Calculated properties

Task: estimate the r2SCAN meta-GGA result for AlB3N3As (space group Pm).
Answer: conventional cell volume 80.18 Å³ and number of formula units Z 1

Task: estimate the RPBE result for ZrTi7N4 (space group Amm2).
Answer: conventional cell volume 316.9 Å³ and number of formula units Z 2

Task: estimate the r2SCAN meta-GGA result for CsRb2InBr2Cl2 (space group P2/m).
Answer: conventional cell volume 318.6 Å³ and number of formula units Z 1

Task: estimate the PET-OMat-S (machine-learned potential) result for CeAu2Al (space group Fm-3m).
Answer: conventional cell volume (16 atoms) 337.5 Å³

Q: What does GGA-PBEsol give for γ′-trinickel aluminide (space group Pm-3m)?
A: The conventional cell volume is 43.58 Å³ and the number of formula units Z is 1.

Task: estimate the r2SCAN meta-GGA result for Ba3Zr2TiO9 (space group P4/mmm).
Answer: conventional cell volume 213.2 Å³ and number of atoms in the cell 15

Task: estimate the GGA-PBE result for AgAl (space group Cmmm).
Answer: conventional cell volume (4 atoms) 69.15 Å³

Task: estimate the GFN1-xTB (tight binding) result for In2GaP3 (space group P3m1).
Answer: conventional cell volume (6 atoms) 149.2 Å³